Formula  Symmetry  Method  Calculated density [g/cm³]  Energy relative to the most stable decomposition products [meV atom⁻¹]
barium calcium molybdenum oxide Ba2CaMoO6  C2/m  r2SCAN+U  5.70  -49